{"formula": "cubic Co5 Fe1 S8", "sg": "No. 216", "xc": "r²SCAN+U", "remark": "without LO-TO splitting", "top zone-centre optical mode [1/cm]": 408}